Compound & Space group & Method & Result \\
\hline
AgBiW2O8 & I-4 & r2SCAN meta-GGA & number of electrons in occupied 5d states per W atom 3.1; centroid of the occupied W 5d PDOS (E_VBM = 0) -4.82 eV; number of electrons in occupied 2p states per O atom 4.8; centroid of the occupied O 2p PDOS (E_VBM = 0) -3.36 eV \\
SrB2S4 & R-3 & r2SCAN meta-GGA & number of electrons in occupied 2p states per B atom 2.3; number of electrons in occupied 3p states per S atom 4.6; centroid of the occupied S 3p PDOS (E_VBM = 0) -2.03 eV \\
Na2PbUO6 & R3 & r2SCAN meta-GGA & number of electrons in occupied 5f states per U atom 2.5; centroid of the occupied U 5f PDOS (E_VBM = 0) -1.87 eV; number of electrons in occupied 2p states per O atom 4.7; centroid of the occupied O 2p PDOS (E_VBM = 0) -1.90 eV \\
Cs4CeF7 & C2/m & r2SCAN+U & number of electrons in occupied 2p states per F atom 5.7; centroid of the occupied F 2p PDOS (E_VBM = 0) -4.78 eV \\
MgRh4Se8 & F-43m & r2SCAN meta-GGA & number of electrons in occupied 4d states per Rh atom 7.9; occupied Rh 4d band centre relative to EF -2.41 eV; number of electrons in occupied 4p states per Se atom 4.4; occupied Se 4p band centre relative to EF -3.04 eV \\
C10H18Cl2O2 & P21 & r2SCAN+rVV10 & number of electrons in occupied 3p states per Cl atom 5.2; centroid of the occupied Cl 3p PDOS (E_VBM = 0) -1.90 eV \\
Cs3LaF6 & C2/m & r2SCAN meta-GGA & number of electrons in occupied 2p states per F atom 5.7; centroid of the occupied F 2p PDOS (E_VBM = 0) -0.74 eV \\
MgMnPt2 & I4/mmm & r2SCAN meta-GGA & number of electrons in occupied 3d states per Mn atom 5.5; occupied Mn 3d band centre relative to EF -3.34 eV; number of electrons in occupied 5d states per Pt atom 9.3; occupied Pt 5d band centre relative to EF -3.53 eV \\
KBa4Ti5O14F & P4/mmm & r2SCAN meta-GGA & number of electrons in occupied 3p states per K atom 6.0; centroid of the occupied K 3p PDOS (E_VBM = 0) -11.49 eV; number of electrons in occupied 5p states per Ba atom 5.9; centroid of the occupied Ba 5p PDOS (E_VBM = 0) -10.56 eV; number of electrons in occupied 3d states per Ti atom 2.0; centroid of the occupied Ti 3d PDOS (E_VBM = 0) -3.54 eV \\
Mg4HfZn5 & P4/mmm & r2SCAN meta-GGA & number of electrons in occupied 5d states per Hf atom 3.8; occupied Hf 5d band centre relative to EF -1.97 eV; number of electrons in occupied 3d states per Zn atom 10; occupied Zn 3d band centre relative to EF -7.67 eV \\
Hf2GaAl5 & Pbam & r2SCAN meta-GGA & number of electrons in occupied 3p states per Al atom 2.1; occupied Al 3p band centre relative to EF -4.38 eV \\
AgSbS2 & Fdd2 & r2SCAN meta-GGA & number of electrons in occupied 4d states per Ag atom 9.9; centroid of the occupied Ag 4d PDOS (E_VBM = 0) -3.62 eV; number of electrons in occupied 5s states per Sb atom 1.9; centroid of the occupied Sb 5s PDOS (E_VBM = 0) -8.97 eV; number of electrons in occupied 5p states per Sb atom 2.4; number of electrons in occupied 3p states per S atom 4.7 \\
Sc3Rh2In4 & P-6 & r2SCAN meta-GGA & number of electrons in occupied 3d states per Sc atom 1.8; occupied Sc 3d band centre relative to EF -1.88 eV; number of electrons in occupied 4d states per Rh atom 8.4; occupied Rh 4d band centre relative to EF -2.44 eV; number of electrons in occupied 5s states per In atom 1.1; occupied In 5s band centre relative to EF -6.03 eV \\
Tl8NpSe6 & R-3 & r2SCAN+rVV10 & number of electrons in occupied 4p states per Se atom 4.4; centroid of the occupied Se 4p PDOS (E_VBM = 0) -2.01 eV \\
Mn2FeMoO6 & P1 & r2SCAN+U & number of electrons in occupied 3d states per Mn atom 5.2; centroid of the occupied Mn 3d PDOS (E_VBM = 0) -2.74 eV; number of electrons in occupied 3d states per Fe atom 5.7; centroid of the occupied Fe 3d PDOS (E_VBM = 0) -6.68 eV; number of electrons in occupied 4d states per Mo atom 3.5; centroid of the occupied Mo 4d PDOS (E_VBM = 0) -5.04 eV \\
Li2GaBS4 & I-4 & r2SCAN meta-GGA & number of electrons in occupied 4s states per Ga atom 1.0; centroid of the occupied Ga 4s PDOS (E_VBM = 0) -7.26 eV; number of electrons in occupied 4p states per Ga atom 1.7; number of electrons in occupied 2p states per B atom 2.3; number of electrons in occupied 3p states per S atom 4.7; centroid of the occupied S 3p PDOS (E_VBM = 0) -2.21 eV \\